r2SCAN gives FeRh2W (I4/mmm, tetragonal) a density of states at the Fermi level with spin-orbit coupling of 0.57 per eV per atom and a cohesive energy with SOC of 5.84 eV/atom.
r2SCAN predicts that FeMo2W (Cmmm, orthorhombic) has a density of states at the Fermi level with spin-orbit coupling of 0.51 per eV per atom.
r2SCAN+rVV10 predicts that AlAuHg2Se4 (I-42m, tetragonal) has a density of states at the Fermi level with spin-orbit coupling of 0.002 per eV per atom.
r2SCAN gives Au2Zn2In (I4/mmm) a density of states at the Fermi level with spin-orbit coupling of 0.33 per eV per atom.
r2SCAN predicts that CeH2PbRh (P6_3/mmc, hexagonal) has a density of states at the Fermi level with spin-orbit coupling of 0.61 per eV per atom.
r2SCAN predicts that LaAu2ZnGe (I-4m2) has a density of states at the Fermi level with spin-orbit coupling of 0.41 per eV per atom.
r2SCAN predicts that FeHf3Sn2Zr3 (P-62m, hexagonal) has a density of states at the Fermi level with spin-orbit coupling of 0.76 per eV per atom.
r2SCAN+rVV10 gives Cr2Te4Ti (C2/m, monoclinic) a density of states at the Fermi level with spin-orbit coupling of 0.18 per eV per atom.